La4MgAl2 (R-3m) / DFT (r2SCAN) / ρ 4.85 g/cm3
BaAgTe2Se4 (I-42m) / r2SCAN+rVV10 / ρ 5.99 g/cm3
C₄HN₅ (P2₁/c) / r2SCAN+D4 / ρ 1.60 g/cm3 / decomposition energy (negative if stable) 456 meV per atom
Mn₃Fe (Immm) / DFT (r2SCAN) / ρ 7.28 g/cm3 / decomposition energy (negative if stable) 47 meV per atom / cohesive energy (E_coh) 3.54 eV/atom / N(E_F) 0.76 per eV per atom